DFT results

We ran r2SCAN on tetragonal ScSiTi (I4/mmm) and found that its magnetic moment is 0.52 μ_B/atom.

We ran mBJ on LiAgAlInS4 (I-4) and found that its orientationally averaged effective hole mass (harmonic average) is 2.105 m_0.

When cubic Cu3Ga8W2 (I-43d) is calculated with r2SCAN, the elastic stiffness constant C11 is 179 GPa, the elastic stiffness constant C12 is 96.9 GPa and the elastic stiffness constant C44 is 85.3 GPa.

When monoclinic ZrO2 (P21/c) is calculated with r2SCAN (remark: doubtful: two programs disagree under PBEsol), the E_f is -3.75 eV per atom. When it is measured, the formation enthalpy is -1100.6 kJ/mol (monoclinic, 298 K).

When monoclinic Cd3I3P (Pm) is calculated with r2SCAN, the bulk modulus K is 20 GPa.

When K3FeAs2O6 (P-3m1) is calculated with HSE06, the largest absolute integrated magnetization in any Fe atomic sphere is 4.09 μB.

When orthorhombic LaMg3Y (Imma) is calculated with r2SCAN, the La 5d electron count per atom (filled states) is 3.0, the mean energy of the filled lanthanum 5d states measured from the Fermi level is -1.10 eV, the La 4f electron count per atom (filled states) is 0.1, the mean energy of the filled lanthanum 4f states measured from the Fermi level is -0.62 eV, the Y 4d electron count per atom (filled states) is 2.5 and the mean energy of the filled yttrium 4d states measured from the Fermi level is -1.10 eV.

We ran r2SCAN on rhombohedral ordered Ga0.5Al0.5P (R3m) (remark: signs depend on the cell's orientation) and found that its ionic contribution to the Pockels coefficient r33 is 0.58 pm/V, its ionic contribution to the Pockels coefficient r22 is -0.44 pm/V, its ionic contribution to the Pockels coefficient r13 is -0.23 pm/V and its ionic contribution to the Pockels coefficient r51 is -0.30 pm/V.

When trigonal Br6CeKLi (P-31c) is calculated with r2SCAN+rVV10, the E_above_hull is 21 meV atom⁻¹, the cohesive energy is 3.56 eV per atom and the density is 3.65 g/cm^3.

We ran r2SCAN on the (011) surface of TaW2Mo (Immm) (ending in Mo over W and, on the other side, ending in W over Ta) and found that its mean surface energy γ is 3.76 J m-2 and its average isotropic surface stress (positive = tensile) is 2.8 N/m.

We ran r2SCAN on orthorhombic Au4Bi (Imma) and found that its zz component of the Bi electric-field-gradient tensor in its principal axis system is -13.7 ×10²¹ V/m², its Bi quadrupolar coupling magnitude is 139 MHz and its Bi NQR frequency ν_NQR (highest line) is 23.2 MHz.

When cubic H6RuSr2 (Fm-3m) is calculated with G0W0+BSE, the n_BSE(589 nm) is 2.080.

We ran r2SCAN+U on cubic Ba2MnO6Sn (Fm-3m) and found that its average Bader volume of Ba is 20.4 Å^3, its average Bader volume of Mn is 6.9 Å^3, its average Bader volume of Sn is 9.6 Å^3 and its average Bader volume of O is 12.1 Å^3.

When D0a Ni3Ta (T/K = 300) is calculated with r2SCAN, the median mean free path (MFP) of heat-conducting phonons is 21 nm, the median v_g of heat-carrying phonons is 2.4 km s⁻¹ and the median lifetime of heat-carrying phonons is 8.7 ps.

When CaMnZr2N4 (Cmcm) is calculated with r2SCAN, the mean atomic volume is 12.8 Å³/atom.

We ran r2SCAN with HSE06 band edges on a missing O atom (VO) in orthorhombic ordered Ba0.5Ca0.5O (Pnma) (4c (0.16, 0.25, 0.75)) (remark: further charges may be stable) and found that its charge-state transition level (+1/+2) referenced to the VBM is 2.34 eV, its charge-state transition level (+1/+2) under the CBM is 1.93 eV, its charge-state transition level (0/+1) referenced to the VBM is 3.66 eV and its charge-state transition level (0/+1) under the CBM is 0.61 eV.